Formula	Space group	Case	Theory	Remark	Result
CaYCuS3	Cmcm	negative charge carriers (e⁻)	r2SCAN + spin-orbit coupling	-	maximum power factor divided by relaxation time at room temperature 4.8 ×10¹⁰ W/(m K² s); maximum power factor divided by relaxation time at 600 K 13 ×10¹⁰ W/(m K² s); maximum power factor divided by relaxation time at 900 K 23 ×10¹⁰ W/(m K² s)
BaAlTaO5	C2/c	mobile holes (h⁺)	HSE06 + spin-orbit coupling	-	maximum power factor divided by relaxation time at room temperature 22 ×10¹⁰ W/(m K² s); maximum power factor divided by relaxation time at 600 K 33 ×10¹⁰ W/(m K² s); maximum power factor divided by relaxation time at 900 K 36 ×10¹⁰ W/(m K² s)
PbZr3O4F6	Fm-3m	holes	HSE06 + spin-orbit coupling	-	maximum power factor divided by relaxation time at room temperature 3.7 ×10¹⁰ W/(m K² s); maximum power factor divided by relaxation time at 600 K 10 ×10¹⁰ W/(m K² s); maximum power factor divided by relaxation time at 900 K 19 ×10¹⁰ W/(m K² s)
KBrF4	I4/mcm	mobile holes (h⁺)	HSE06 + spin-orbit coupling	The holes are so heavy that they may hop rather than move in bands, which the calculation assumes	maximum power factor divided by relaxation time at room temperature 1.6 ×10¹⁰ W/(m K² s); maximum power factor divided by relaxation time at 600 K 0.84 ×10¹⁰ W/(m K² s); maximum power factor divided by relaxation time at 900 K 0.57 ×10¹⁰ W/(m K² s)
stannite Cu2ZnGeS4	I-42m	negative charge carriers (e⁻)	HSE06 + spin-orbit coupling	-	maximum PF/τ at room temperature with a Seebeck coefficient of at least 100 μV/K in magnitude 1.9 ×10¹⁰ W/(m K² s); maximum PF/τ at 600 K with a Seebeck coefficient of at least 100 μV/K in magnitude 15 ×10¹⁰ W/(m K² s)
ilmenite LiNbO3	-	negative charge carriers (e⁻)	r2SCAN + spin-orbit coupling	-	maximum power factor divided by relaxation time at room temperature 30 ×10¹⁰ W/(m K² s); maximum power factor divided by relaxation time at 600 K 36 ×10¹⁰ W/(m K² s); maximum power factor divided by relaxation time at 900 K 38 ×10¹⁰ W/(m K² s)
NdTeCl	P4/nmm	electrons	hybrid DFT (HSE06)	-	maximum power factor divided by relaxation time at room temperature 2.9 ×10¹⁰ W/(m K² s); maximum power factor divided by relaxation time at 600 K 7.9 ×10¹⁰ W/(m K² s); maximum power factor divided by relaxation time at 900 K 14 ×10¹⁰ W/(m K² s)
AgCuIn2Sn2S8	Imm2	negative charge carriers (e⁻)	HSE06 + spin-orbit coupling	-	maximum PF/τ at room temperature with a Seebeck coefficient of at least 100 μV/K in magnitude 1.8 ×10¹⁰ W/(m K² s); maximum PF/τ at 600 K with a Seebeck coefficient of at least 100 μV/K in magnitude 12 ×10¹⁰ W/(m K² s)
RhAsS4	C2/m	negative charge carriers (e⁻)	r2SCAN + spin-orbit coupling	The undoped crystal's own electrons and holes change the coefficient by 10 μV/K or more up to 10¹⁹ per cm³ at 900 K, and the second set's often at heavier doping and lower temperature too. Those values hang on the gap, and on giving electrons and holes the same relaxation time. r2SCAN usually makes a gap too narrow. HSE06 gives these bands a gap of 1.41 eV	maximum power factor divided by relaxation time at room temperature 14 ×10¹⁰ W/(m K² s); maximum power factor divided by relaxation time at 600 K 30 ×10¹⁰ W/(m K² s); maximum power factor divided by relaxation time at 900 K 41 ×10¹⁰ W/(m K² s)
Cd2ZnO3	Imm2	negative charge carriers (e⁻)	r2SCAN + spin-orbit coupling	The undoped crystal's own electrons and holes change the coefficient by 10 μV/K or more up to 10¹⁸ per cm³ at 600 K and up to 10¹⁹ at 900 K, and the second set's often at heavier doping and lower temperature too. Those values hang on the gap, and on giving electrons and holes the same relaxation time. r2SCAN usually makes a gap too narrow. HSE06 gives these bands a gap of 1.25 eV	maximum power factor divided by relaxation time at room temperature 0.93 ×10¹⁰ W/(m K² s); maximum power factor divided by relaxation time at 600 K 2.8 ×10¹⁰ W/(m K² s); maximum power factor divided by relaxation time at 900 K 5.9 ×10¹⁰ W/(m K² s)
In2TeSe2	I41md	mobile holes (h⁺)	r2SCAN + spin-orbit coupling	-	maximum power factor divided by relaxation time at room temperature 4.1 ×10¹⁰ W/(m K² s); maximum power factor divided by relaxation time at 600 K 8.3 ×10¹⁰ W/(m K² s); maximum power factor divided by relaxation time at 900 K 11 ×10¹⁰ W/(m K² s)
SrZn2WN4	I-42m	negative charge carriers (e⁻)	r2SCAN + spin-orbit coupling	-	maximum PF/τ at room temperature with a Seebeck coefficient of at least 100 μV/K in magnitude 4.2 ×10¹⁰ W/(m K² s); maximum PF/τ at 600 K with a Seebeck coefficient of at least 100 μV/K in magnitude 19 ×10¹⁰ W/(m K² s)